formula & space group & functional & result \\
\hline
Sn6SSe3Te2 & P3m1 & DFT (PBEsol) & volume of the conventional unit cell 326.2 Å³; number of atoms in the cell 12; volume per atom 27.18 Å³ \\
Mg3W2TeO12 & P2/c & hybrid DFT (HSE06) & unit cell volume (Z = 2) 394.6 Å³ \\
FeGaO3 & R32 & DFT (PBEsol) & unit-cell volume (hexagonal axes) 293.1 Å³; number of formula units Z 6 \\
MgZn3S4 & P-4m2 & DFT (PBEsol) & unit-cell volume 160.1 Å³; number of formula units Z 1 \\
PdAgZnIn & F-43m & PET-OMat-S (machine-learned potential) & unit cell volume (Z = 4) 275.7 Å³ \\
Na2Cd3Te4 & P-43m & PET-OMat-S (machine-learned potential) & unit-cell volume 320.5 Å³; number of atoms in the cell 9 \\
NbTe3 & Cmcm & DFT (LDA) & volume of the unit cell (Z = 4) 401.1 Å³; volume per atom 25.07 Å³ \\
Nb8Au & I4/mmm & DFT (r2SCAN) & unit cell volume 322.7 Å³; number of atoms in the cell 18 \\
Hf2Pb & I4/mmm & DFT (PBEsol) & volume of the unit cell 131.0 Å³; number of atoms in the cell 6; volume per atom 21.84 Å³ \\
La4Ru & I4_1/amd & DFT (r2SCAN) & unit-cell volume (20 atoms) 692.6 Å³; volume per atom 34.63 Å³ \\
Bi2O2Se & I4/mmm & DFT (r2SCAN) & unit-cell volume 186.2 Å³; number of atoms in the cell 10 \\
MgWB4 & P6/mmm & DFT (r2SCAN) & unit-cell volume 54.24 Å³; number of formula units Z 1 \\
LaSbS2Br2 & P2_1/c & MS2 & cell volume V 1390 Å³; number of atoms in the cell 48; volume per atom 28.95 Å³ \\
fcc Ni & - & DFT (LDA) & unit cell volume (4 atoms) 40.17 Å³; volume per atom 10.04 Å³ \\
Nb7Mo & I4/mmm & OFR2 & unit cell volume (16 atoms) 277.3 Å³; volume per atom 17.33 Å³ \\
Ca2ZnN2 & I4/mmm & PET-OMat-S (machine-learned potential) & cell volume V (Z = 2) 163.6 Å³ \\
MgSn2P2 & Cmc2_1 & hybrid DFT (HSE06) & volume of the conventional unit cell (20 atoms) 497.4 Å³ \\
antiperovskite Li3TeH & - & r²SCAN-L & conventional cell volume (5 atoms) 70.92 Å³ \\
CdTl8 & I4/mmm & DFT (r2SCAN) & unit cell volume 521.8 Å³; number of atoms in the cell 18 \\
Cu3Ni2Al3S8 & P1 & DFT (r2SCAN) & conventional cell volume (16 atoms) 289.4 Å³ \\
AgBSe2 & I-42d & DFT (PBEsol) & unit cell volume (16 atoms) 298.0 Å³ \\
Hf3TaPd2 & P4mm & r²SCAN+rVV10 & unit-cell volume (6 atoms) 111.7 Å³ \\
LiV3O6 & Cm & DFT (r2SCAN) & volume of the conventional unit cell 195.0 Å³; number of atoms in the cell 20 \\
Fe2PtPd & Pmmm & EAM (force field) & conventional cell volume (4 atoms) 52.02 Å³ \\